Computed values

Q: What does r2SCAN+rVV10 give for SnSe on BiTeI (remark: unreliable, as it has next to no gap)?
A: The interfacial binding energy (E<sub>b</sub>) is 14.94 meV/Å^2 and the interface spacing is 3.489 Å.

Task: estimate the r2SCAN+rVV10 result for MoO3 on HfNBr (remark: unreliable, as it has next to no gap).
Answer: interfacial binding energy (E<sub>b</sub>) 9.76 meV/Å^2

Task: estimate the r2SCAN+rVV10 result for a bilayer with CdCl<sub>2</sub> on top of SbI<sub>3</sub>.
Answer: interfacial binding energy (E<sub>b</sub>) 8.70 meV/Å^2, interface spacing 3.59 Å and interface dipole (ID) -0.0230 eV

Q: What does r2SCAN+rVV10 give for WS2 on PtSeS?
A: The interfacial binding energy (E<sub>b</sub>) is 16.3 meV/Å^2, the interface spacing is 3.33 Å and the interface dipole (ID) is -0.0815 eV.